{"formula": "Cs2Mg2Te3", "sg": "C2/m", "xc": "r²SCAN+rVV10", "unit cell volume [Å³]": 559.9, "number of formula units Z": 2}
{"formula": "pyrite-type MnTe2", "sg": "Pa-3, No. 205", "xc": "DFT-r2SCAN", "unit cell volume (Z = 4) [Å³]": 336.0, "volume per atom [Å³]": 28.00}
{"formula": "hexagonal LaHf3N4", "sg": "P63/mmc, No. 194", "xc": "DFT-r2SCAN", "unit cell volume (16 atoms) [Å³]": 206.9, "volume per atom [Å³]": 12.93}
{"formula": "monoclinic Al3SbAs2O12", "sg": "C2, No. 5", "xc": "DFT-r2SCAN", "unit cell volume [Å³]": 512.2, "number of formula units Z": 2, "volume per atom [Å³]": 14.23}
{"formula": "tetragonal CsCuVN2", "sg": "P-4m2, No. 115", "xc": "PET-OMat-S (machine-learned potential)", "unit cell volume [Å³]": 87.26, "number of atoms in the cell": 5}
{"formula": "Sn4SSe7", "sg": "C2", "xc": "DFT-r2SCAN", "unit cell volume [Å³]": 770.2, "number of atoms in the cell": 24}
{"formula": "NH4Cl", "sg": "P-43m", "xc": "DFT-r2SCAN", "unit cell volume (Z = 1) [Å³]": 56.28, "volume per atom [Å³]": 9.380}
{"formula": "tetragonal FeCoGa2", "sg": "P4/mmm, No. 123", "xc": "OFR2", "unit cell volume (Z = 1) [Å³]": 46.04}